DFT (PBEsol) run on Co2TaTiSi2 (space group Amm2) finished: conventional cell volume (Z = 2) = 153.8 Å³